We ran r2SCAN+rVV10 on La3Ge2Cl3 (space group C2/m) and found that its magnetic moment is 0.00 μB per formula unit.
When Co2NiAl (space group F-43m) is calculated with r²SCAN, the magnetic moment is 3.6 μB per formula unit.
When Ag2NiRhO4 (space group P2/m) is calculated with r²SCAN, the magnetic moment is 1.00 μB per formula unit.
We ran rVV10 on UAs (space group Pm-3m) and found that its magnetic moment is 2.87 μB per formula unit.
When MnPd2Zn (space group I4/mmm) is calculated with r²SCAN, the magnetic moment is 0.00 μB per formula unit.
We ran r2SCAN+U+rVV10 on Ca2Ni3O8 (space group R-3m) and found that its magnetic moment is 0.00 μB per formula unit.
We ran GGA-PBEsol on polar orthorhombic zirconium(IV) oxide and found that its magnetic moment is 0.00 μB per formula unit.
When LaSbOSe2 (space group P4/nmm) is calculated with r2SCAN+rVV10, the magnetic moment is 0.00 μB per formula unit.
When Pt2In2Te5 (space group P2/m) is calculated with r2SCAN+rVV10, the magnetic moment is 0.00 μB per formula unit.
We ran r²SCAN on YZr2N3 (space group P-3m1) and found that its magnetic moment is 0.00 μB per formula unit.
When Be2NiO3 (space group P42/mmc) is calculated with r²SCAN, the magnetic moment is 0.00 μB per formula unit.
We ran GGA-PBEsol on MnFePt3Ni3 (space group P-4m2) (remark: doubtful; another spin order may be lower) and found that its magnetic moment is 9.69 μB per formula unit.
We ran r²SCAN on Pa3Ge7Si2 (space group P4/mmm) and found that its magnetic moment is 0.00 μB per formula unit.
When Co2CuAl2 (space group R3m) is calculated with GGA-PBEsol (remark: another spin order may be lower), the magnetic moment is 2.85 μB per formula unit.
We ran r2SCAN+U on double perovskite strontium nickel tungstate (space group I4/m) and found that its magnetic moment is 0.00 μB per formula unit.
When FeGa2S4 (iron thiogallate) (space group P-42m) is calculated with GGA-PBE (remark: not the ground state), the magnetic moment is 4.00 μB per formula unit.